ClCs₂I₅Pa (space group I4mm)
functional: r2SCAN+rVV10
electric field gradient (EFG) Vzz at cesium nuclei: 1.36 ×10²¹ V/m²
EFG asymmetry parameter η at the Cs site: 0.12
absolute value of the nuclear quadrupole coupling constant of cesium: 0.113 MHz
highest Cs NQR frequency: 0.024 MHz
electric field gradient (EFG) Vzz at chlorine nuclei: 0.91 ×10²¹ V/m²
EFG asymmetry parameter η at the Cl site: 0.00

Sn₂Te₅ (space group C2/m)
functional: r2SCAN+rVV10
electric field gradient (EFG) Vzz at tin nuclei: -14.3 ×10²¹ V/m²
EFG asymmetry parameter η at the Sn site: 0.11

Cl₂Na₅PS₄ (space group Amm2)
functional: r²SCAN
electric field gradient (EFG) Vzz at phosphorus nuclei: 0.47 ×10²¹ V/m²
EFG asymmetry parameter η at the P site: 0.44
electric field gradient (EFG) Vzz at chlorine nuclei: -1.79 ×10²¹ V/m²
EFG asymmetry parameter η at the Cl site: 0.95
absolute value of the nuclear quadrupole coupling constant of chlorine: 3.54 MHz
highest Cl NQR frequency: 2.02 MHz

MnMoSc (space group Imma)
functional: r²SCAN
electric field gradient (EFG) Vzz at scandium nuclei: -0.82 ×10²¹ V/m²
EFG asymmetry parameter η at the Sc site: 0.88
absolute value of the nuclear quadrupole coupling constant of scandium: 4.38 MHz
highest Sc NQR frequency: 0.861 MHz
electric field gradient (EFG) Vzz at molybdenum nuclei: 9.99 ×10²¹ V/m²
EFG asymmetry parameter η at the Mo site: 0.42

Mg2RuO4 (space group P4122)
functional: r²SCAN
electric field gradient (EFG) Vzz at ruthenium nuclei: -5.17 ×10²¹ V/m²
EFG asymmetry parameter η at the Ru site: 0.23
absolute value of the nuclear quadrupole coupling constant of ruthenium: 57.5 MHz
highest Ru NQR frequency: 17.1 MHz

MgZn10Ga2 (space group Fmmm)
functional: r²SCAN
electric field gradient (EFG) Vzz at magnesium nuclei: -0.48 ×10²¹ V/m²
EFG asymmetry parameter η at the Mg site: 0.19
absolute value of the nuclear quadrupole coupling constant of magnesium: 2.29 MHz
highest Mg NQR frequency: 0.681 MHz
electric field gradient (EFG) Vzz at gallium nuclei: 2.28 ×10²¹ V/m²
EFG asymmetry parameter η at the Ga site: 0.31

AcTe₆Tl₃Y₂ (space group C2/m)
functional: r2SCAN+rVV10
electric field gradient (EFG) Vzz at yttrium nuclei: 0.49 ×10²¹ V/m²
EFG asymmetry parameter η at the Y site: 0.87
electric field gradient (EFG) Vzz at actinium nuclei: 5.21 ×10²¹ V/m²
EFG asymmetry parameter η at the Ac site: 0.53

orthorhombic Se₂Si (space group Ibam)
functional: r2SCAN+rVV10
electric field gradient (EFG) Vzz at silicon nuclei: 0.27 ×10²¹ V/m²
EFG asymmetry parameter η at the Si site: 0.61
electric field gradient (EFG) Vzz at selenium nuclei: -32.1 ×10²¹ V/m²
EFG asymmetry parameter η at the Se site: 0.48

Na4Ac3ScS8 (space group R-3m)
functional: r2SCAN+rVV10
electric field gradient (EFG) Vzz at scandium nuclei: 0.178 ×10²¹ V/m²
EFG asymmetry parameter η at the Sc site: 0.00
absolute value of the nuclear quadrupole coupling constant of scandium: 0.946 MHz
highest Sc NQR frequency: 0.203 MHz
electric field gradient (EFG) Vzz at actinium nuclei: 17.7 ×10²¹ V/m²
EFG asymmetry parameter η at the Ac site: 0.44

Ti8CuAg3 (space group P4/mmm)
functional: r²SCAN
electric field gradient (EFG) Vzz at copper nuclei: -4.25 ×10²¹ V/m²
EFG asymmetry parameter η at the Cu site: 0.00
absolute value of the nuclear quadrupole coupling constant of copper: 22.6 MHz
highest Cu NQR frequency: 11.3 MHz

double perovskite La₂MnO₆Ti
functional: r2SCAN+U
electric field gradient (EFG) Vzz at lanthanum nuclei: -11.7 ×10²¹ V/m²
EFG asymmetry parameter η at the La site: 0.18
absolute value of the nuclear quadrupole coupling constant of lanthanum: 58.2 MHz
highest La NQR frequency: 12.4 MHz
electric field gradient (EFG) Vzz at manganese nuclei: 0.43 ×10²¹ V/m²
EFG asymmetry parameter η at the Mn site: 0.85

KPPbSe₄ (space group P2₁/m)
functional: r2SCAN+rVV10
electric field gradient (EFG) Vzz at phosphorus nuclei: 0.78 ×10²¹ V/m²
EFG asymmetry parameter η at the P site: 0.41

SrCaMg4 (space group F-43m)
functional: r²SCAN
electric field gradient (EFG) Vzz at strontium nuclei: 0.00 ×10²¹ V/m²
electric field gradient (EFG) Vzz at calcium nuclei: 0.00 ×10²¹ V/m²
electric field gradient (EFG) Vzz at magnesium nuclei: -0.09 ×10²¹ V/m²
EFG asymmetry parameter η at the Mg site: 0.00
absolute value of the nuclear quadrupole coupling constant of magnesium: 0.448 MHz
highest Mg NQR frequency: 0.134 MHz

O₂Pd (space group R-3m)
functional: r2SCAN+rVV10
electric field gradient (EFG) Vzz at oxygen nuclei: -5.57 ×10²¹ V/m²
EFG asymmetry parameter η at the O site: 0.00
absolute value of the nuclear quadrupole coupling constant of oxygen: 3.45 MHz
highest O NQR frequency: 1.03 MHz

CuISe₃ (space group R-3m)
functional: r2SCAN+rVV10
electric field gradient (EFG) Vzz at copper nuclei: -1.74 ×10²¹ V/m²
EFG asymmetry parameter η at the Cu site: 0.64
absolute value of the nuclear quadrupole coupling constant of copper: 9.24 MHz
highest Cu NQR frequency: 4.93 MHz
electric field gradient (EFG) Vzz at iodine nuclei: -14.9 ×10²¹ V/m²
EFG asymmetry parameter η at the I site: 0.66

LaOS₂Te (space group P4/nmm)
functional: r²SCAN
electric field gradient (EFG) Vzz at lanthanum nuclei: 9.01 ×10²¹ V/m²
EFG asymmetry parameter η at the La site: 0.00
absolute value of the nuclear quadrupole coupling constant of lanthanum: 44.9 MHz
highest La NQR frequency: 9.62 MHz
electric field gradient (EFG) Vzz at oxygen nuclei: 0.98 ×10²¹ V/m²
EFG asymmetry parameter η at the O site: 0.00

FeMnZr₂ (space group P4/mmm)
functional: r²SCAN
electric field gradient (EFG) Vzz at zirconium nuclei: -2.73 ×10²¹ V/m²
EFG asymmetry parameter η at the Zr site: 0.25
absolute value of the nuclear quadrupole coupling constant of zirconium: 11.6 MHz
highest Zr NQR frequency: 3.45 MHz
electric field gradient (EFG) Vzz at manganese nuclei: -0.09 ×10²¹ V/m²
EFG asymmetry parameter η at the Mn site: 0.00

AsCdCeO (space group P4/nmm)
functional: r²SCAN
electric field gradient (EFG) Vzz at cadmium nuclei: -2.27 ×10²¹ V/m²
EFG asymmetry parameter η at the Cd site: 0.13
electric field gradient (EFG) Vzz at arsenic nuclei: 6.05 ×10²¹ V/m²
EFG asymmetry parameter η at the As site: 0.03
absolute value of the nuclear quadrupole coupling constant of arsenic: 45.5 MHz
highest As NQR frequency: 22.8 MHz

IrRh₂Y (space group R-3m)
functional: r²SCAN
electric field gradient (EFG) Vzz at rhodium nuclei: -3.30 ×10²¹ V/m²

Au2ZrGa (space group I4/mmm)
functional: r²SCAN
electric field gradient (EFG) Vzz at zirconium nuclei: 3.05 ×10²¹ V/m²
EFG asymmetry parameter η at the Zr site: 0.00
absolute value of the nuclear quadrupole coupling constant of zirconium: 13.0 MHz
highest Zr NQR frequency: 3.89 MHz
electric field gradient (EFG) Vzz at gallium nuclei: 9.14 ×10²¹ V/m²
EFG asymmetry parameter η at the Ga site: 0.00

CoIn₂LaTe (space group P4/mmm)
functional: r2SCAN+rVV10
electric field gradient (EFG) Vzz at lanthanum nuclei: 10.4 ×10²¹ V/m²
EFG asymmetry parameter η at the La site: 0.00
absolute value of the nuclear quadrupole coupling constant of lanthanum: 51.9 MHz
highest La NQR frequency: 11.1 MHz
electric field gradient (EFG) Vzz at cobalt nuclei: 13.5 ×10²¹ V/m²
EFG asymmetry parameter η at the Co site: 0.00

GeLa₂Rh₃ (space group R-3m)
functional: r²SCAN
electric field gradient (EFG) Vzz at lanthanum nuclei: 10.0 ×10²¹ V/m²
EFG asymmetry parameter η at the La site: 0.00
absolute value of the nuclear quadrupole coupling constant of lanthanum: 49.9 MHz
highest La NQR frequency: 10.7 MHz
electric field gradient (EFG) Vzz at rhodium nuclei: 9.67 ×10²¹ V/m²
EFG asymmetry parameter η at the Rh site: 0.49

P₂Sc₃Se (space group P6₃/mmc)
functional: r²SCAN
electric field gradient (EFG) Vzz at phosphorus nuclei: 0.58 ×10²¹ V/m²
EFG asymmetry parameter η at the P site: 0.00
electric field gradient (EFG) Vzz at selenium nuclei: 1.51 ×10²¹ V/m²
EFG asymmetry parameter η at the Se site: 0.00

As₂Br₆Cl₃Rb₃ (space group P-3m1)
functional: r2SCAN+rVV10
electric field gradient (EFG) Vzz at arsenic nuclei: -3.14 ×10²¹ V/m²
EFG asymmetry parameter η at the As site: 0.00
absolute value of the nuclear quadrupole coupling constant of arsenic: 23.6 MHz
highest As NQR frequency: 11.8 MHz
electric field gradient (EFG) Vzz at bromine nuclei: 40.5 ×10²¹ V/m²
EFG asymmetry parameter η at the Br site: 0.01

As₂ScY (space group R-3m)
functional: r²SCAN
electric field gradient (EFG) Vzz at yttrium nuclei: 0.21 ×10²¹ V/m²
EFG asymmetry parameter η at the Y site: 0.00
electric field gradient (EFG) Vzz at scandium nuclei: -0.03 ×10²¹ V/m²
electric field gradient (EFG) Vzz at arsenic nuclei: 0.13 ×10²¹ V/m²
EFG asymmetry parameter η at the As site: 0.00
absolute value of the nuclear quadrupole coupling constant of arsenic: 1.01 MHz

BiSb₃Se₂Y₆ (space group C2/m)
functional: r2SCAN+rVV10
electric field gradient (EFG) Vzz at bismuth nuclei: 5.96 ×10²¹ V/m²
EFG asymmetry parameter η at the Bi site: 0.05
absolute value of the nuclear quadrupole coupling constant of bismuth: 60.8 MHz
highest Bi NQR frequency: 10.1 MHz
electric field gradient (EFG) Vzz at selenium nuclei: 2.20 ×10²¹ V/m²
EFG asymmetry parameter η at the Se site: 0.84

AgAu4In (space group Cmmm)
functional: r²SCAN
electric field gradient (EFG) Vzz at silver nuclei: -2.52 ×10²¹ V/m²
EFG asymmetry parameter η at the Ag site: 0.24
electric field gradient (EFG) Vzz at indium nuclei: -1.45 ×10²¹ V/m²
EFG asymmetry parameter η at the In site: 0.42
absolute value of the nuclear quadrupole coupling constant of indium: 27.0 MHz
highest In NQR frequency: 4.43 MHz

BaCl₆PbTl₂ (space group P2₁/c)
functional: r2SCAN+rVV10
electric field gradient (EFG) Vzz at thallium nuclei: -5.06 ×10²¹ V/m²
EFG asymmetry parameter η at the Tl site: 0.98
electric field gradient (EFG) Vzz at barium nuclei: 3.79 ×10²¹ V/m²
EFG asymmetry parameter η at the Ba site: 0.58
absolute value of the nuclear quadrupole coupling constant of barium: 21.6 MHz
highest Ba NQR frequency: 11.4 MHz

AuBa₂GaZn₆ (space group C2/m)
functional: r²SCAN
electric field gradient (EFG) Vzz at barium nuclei: -6.62 ×10²¹ V/m²
EFG asymmetry parameter η at the Ba site: 0.37
absolute value of the nuclear quadrupole coupling constant of barium: 37.8 MHz
highest Ba NQR frequency: 19.3 MHz
electric field gradient (EFG) Vzz at gallium nuclei: 1.80 ×10²¹ V/m²
EFG asymmetry parameter η at the Ga site: 0.94

NiPt₅Rh₆ (space group Immm)
functional: r²SCAN
electric field gradient (EFG) Vzz at nickel nuclei: -2.79 ×10²¹ V/m²
EFG asymmetry parameter η at the Ni site: 0.13
absolute value of the nuclear quadrupole coupling constant of nickel: 10.9 MHz
highest Ni NQR frequency: 5.49 MHz

CaCrLaO₆V (space group Pc)
functional: r2SCAN+U
electric field gradient (EFG) Vzz at calcium nuclei: -2.14 ×10²¹ V/m²
EFG asymmetry parameter η at the Ca site: 0.33
absolute value of the nuclear quadrupole coupling constant of calcium: 2.11 MHz
highest Ca NQR frequency: 0.447 MHz
electric field gradient (EFG) Vzz at lanthanum nuclei: -10.1 ×10²¹ V/m²
EFG asymmetry parameter η at the La site: 0.40

La₃Ni₈Y (space group R3m)
functional: r²SCAN
electric field gradient (EFG) Vzz at yttrium nuclei: 0.40 ×10²¹ V/m²
EFG asymmetry parameter η at the Y site: 0.00